| compound | space group | case | functional | remark | result |
|---|---|---|---|---|---|
| rhombohedral Ga2NP | R3m, #160 | uniaxial [1-100] strain of -2% | r²SCAN | - | DOS within ~0.2 eV of EF 0.055 states/eV per atom; E_strained − E_unstrained 3.106 meV per atom; uniaxial tensile stress (negative in compression) -3.275 GPa |
| orthorhombic AgC2N3 | Pnma, #62 | - | HSE06 | doubtful: it relaxed to a cell whose proportions differ from the given one's by over 8% | computed Eg 5.3 eV |
| monoclinic Cu2GeS3 | Cm, #8 | Cm atomic arrangement | PET-MAD-S 1.6 (machine-learned potential) | - | bulk elastic modulus 73 GPa |
| monoclinic KNdGeS4 | P2_1, #4 | - | r2SCAN+rVV10 | - | u_rms(Ge) along a at 298 K 0.096 Å; Ge rms displacement from equilibrium along b, ⟨u_b²⟩^(1/2), at 298 K 0.105 Å; √⟨u_c²⟩ of Ge at 298 K 0.110 Å; u_rms(S) along a at 298 K 0.114 Å; S rms displacement from equilibrium along b, ⟨u_b²⟩^(1/2), at 298 K 0.129 Å; √⟨u_c²⟩ of S at 298 K 0.117 Å |